Calculated properties

| compound | space group | functional | unit-cell volume (Z = 2) [Å³] |
|---|---|---|---|
| BaSr2V6O18 | C222 | PBE+U | 853.2 |